tetragonal KMgAs [P4/nmm] by AM05 -> unit cell volume (Z = 2) 161.5 Å³, volume per atom 26.91 Å³
LuAuO2 [R-3m] by DFT (r2SCAN) -> unit cell volume (hexagonal axes, Z = 3) 187.4 Å³, volume per atom 15.62 Å³
tetragonal Ca2PbSnO6 [P4/mmm] by SevenNet-l3i5 (machine-learned potential) -> cell volume V 143.8 Å³, number of atoms in the cell 10
hexagonal EuAuGe [P-6m2] by PET-OMat-S (machine-learned potential) (remark: doubtful: it relaxed to a cell whose proportions differ from the given one's by over 8%) -> unit cell volume (Z = 1) 71.54 Å³
tetragonal LaTiO2Te [P4/mmm] by PW91+U -> unit-cell volume 97.16 Å³, number of formula units Z 1
monoclinic Bi2InSbTeSe5 [Cm] by PBE+D3(BJ) -> unit-cell volume 564.8 Å³, number of atoms in the cell 20
triclinic NaSr4GdAg6(AsO4)6 [P1] by DFT (r2SCAN) -> unit-cell volume 618.2 Å³, number of atoms in the cell 42
monoclinic Ni2Mn3O8 [C2/m] by DFT (r2SCAN) -> volume of the unit cell 254.3 Å³, number of atoms in the cell 26
KRbMn2F6 [Fm-3m] by DFT-PBEsol -> conventional cell volume 586.3 Å³, number of formula units Z 4
monoclinic Ti5In2 [C2/m] by DFT (r2SCAN) -> volume of the conventional unit cell 254.9 Å³, number of formula units Z 2
orthorhombic VWPd2 [Cmmm] by SevenNet-0 (machine-learned potential) -> volume of the conventional unit cell (8 atoms) 119.7 Å³
orthorhombic strontium zinc oxide (SrZnO2) [Cmcm] by DFT (r2SCAN) -> cell volume (16 atoms) 220.4 Å³
La2RhN3 [Immm] by DFT-PBE -> cell volume (Z = 2) 186.6 Å³
trigonal K4SeSO6 [P3m1] by OFR2 -> unit cell volume 216.6 Å³, number of formula units Z 1
orthorhombic WMoN2 [Pmma] by DFT-PBE -> conventional cell volume 81.31 Å³, number of formula units Z 2
hexagonal zinc sulphide by Stillinger-Weber (force field) -> volume of the unit cell 78.99 Å³, number of formula units Z 2, volume per atom 19.75 Å³